* Al2SbP (I-42d): DFT-r2SCAN r2SCAN full-QHA average linear CTE at room temperature 4.4 10⁻⁶/K, proportion of the positive part of the thermal expansion coefficient α at room temperature cancelled by phonons with Grüneisen parameter γ < 0, from the r2SCAN functional 17 %
* MnPd4 (Cmmm): DFT-r2SCAN r2SCAN full-QHA average linear CTE at room temperature 14.0 10⁻⁶/K, proportion of the positive part of the thermal expansion coefficient α at room temperature cancelled by phonons with Grüneisen parameter γ < 0, from the r2SCAN functional 0.00 %
* α-Zn2V2O7 (C2/c): DFT-r2SCAN r2SCAN full-QHA average linear CTE at room temperature 1.5 10⁻⁶/K, proportion of the positive part of the thermal expansion coefficient α at room temperature cancelled by phonons with Grüneisen parameter γ < 0, from the r2SCAN functional 67 %, min. directional CLTE (r2SCAN, 300 K) -5.4 10⁻⁶/K, largest principal thermal expansion coefficient at room temperature calculated with r2SCAN 5.4 10⁻⁶/K